First-principles data

[DFT (r2SCAN)] Cu4SnSiS6 (space group Cm): volume of the unit cell (24 atoms) = 449.0 Å³
[PET-OMat-S (machine-learned potential)] tetragonal Br4CsCuRb (space group No. 119): volume of the unit cell (Z = 2) = 579.4 Å³
[DFT (r2SCAN)] orthorhombic platinum diselenide (PtSe2) (space group No. 62): volume of the unit cell = 259.4 Å³, number of formula units Z = 4
[DFT (PBEsol)] Rb2ZnNiCl6 (space group P-3m1): volume of the unit cell (10 atoms) = 244.8 Å³, volume per atom = 24.48 Å³